Computed values

Calculations on Ga₅AlAs₆ in P3m1, trigonal with GFN1-xTB (tight binding) yield a cell volume V (Z = 1) of 283.6 Å³.